Computed values

CrLaCl$_{2}$F$_{4}$ (I4/mmm) / DFT (LDA) / cell volume V (Z = 2) 346.5 Å³
GaAgSiSe$_{4}$ (I$\bar{4}$) / r2SCAN+D3(BJ) / cell volume V 339.3 Å³ / number of formula units Z 2
Ni$_{4}$Ta$_{3}$Si$_{4}$ (Immm) / DFT-r2SCAN / cell volume V 285.8 Å³ / number of atoms in the cell 22
Ag$_{2}$H$_{2}$PCl (Amm2) / PBE+D3(BJ) / cell volume V 181.5 Å³ / number of atoms in the cell 12
MgNi2O3(O2) (Cmcm) / DFT-r2SCAN / cell volume V (Z = 4) 408.0 Å³
Heusler SnCo$_{2}$Mn / r2SCAN+rVV10 / cell volume V 209.0 Å³ / number of formula units Z 4 / volume per atom 13.06 Å³
ZnSO$_{4}$ (F$\bar{4}$3m) / DFT-PBE / cell volume V 486.2 Å³ / number of atoms in the cell 24 / volume per atom 20.26 Å³
BaHgIn (C2/m) / PET-OMat-S (machine-learned potential) / cell volume V 396.7 Å³ / number of formula units Z 4 / volume per atom 33.06 Å³
PtCe (Cmcm) / DFT-PBEsol / cell volume V 179.6 Å³ / number of formula units Z 4
SrCa3Mn8O16 (Pm) / r2SCAN+U / cell volume V 309.7 Å³ / number of formula units Z 1
AlCuCo$_{2}$ (P4/mmm) / DFT-HSE06 (remark: doubtful: it relaxed to a cell whose proportions differ from the given one's by over 8%) / cell volume V (Z = 1) 48.96 Å³
PbCd$_{3}$S$_{4}$ (Pm$\bar{3}$m) / SCAN+rVV10 / cell volume V (Z = 1) 172.3 Å³ / volume per atom 21.54 Å³
BiNaCs$_{2}$F$_{6}$ (P4/mmm) / PBE+D4 / cell volume V 212.1 Å³ / number of atoms in the cell 10
Cu$_{6}$RuNi (P4/mmm) / DFT-r2SCAN / cell volume V 93.57 Å³ / number of formula units Z 1
InAlP2 (F-43m) / r2SCAN+rVV10 / cell volume V 1462 Å³ / number of formula units Z 16
Au (Fm-3m) / DFT-r2SCAN / cell volume V (4 atoms) 71.23 Å³
Al$_{7}$Ti$_{2}$C (R$\bar{3}$m) / DFT-PBEsol / cell volume V (hexagonal axes) 463.2 Å³ / number of formula units Z 3
Rh$_{4}$Pt (I4/m) / DFT-PBEsol / cell volume V (Z = 2) 138.0 Å³
Ra$_{2}$Ba$_{2}$O$_{7}$ (P4/mmm) / DFT-HSE06 / cell volume V 202.3 Å³ / number of formula units Z 1 / volume per atom 18.39 Å³
L12 TiNi3 (Pm-3m) / DFT-PBEsol / cell volume V 45.07 Å³ / number of atoms in the cell 4 / volume per atom 11.27 Å³
Ni2AlBi (Pmn21) / optB88-vdW / cell volume V 131.9 Å³ / number of atoms in the cell 8
Sn$_{2}$TiZr (Pmn2$_{1}$) / PET-MAD-S 1.6 (machine-learned potential) / cell volume V 174.2 Å³ / number of formula units Z 2 / volume per atom 21.78 Å³
CsCl-type BiU / r2SCAN+rVV10 / cell volume V 56.02 Å³ / number of atoms in the cell 2
Ni$_{3}$Ru$_{5}$ (C2/m) / DFT-r2SCAN / cell volume V (16 atoms) 200.3 Å³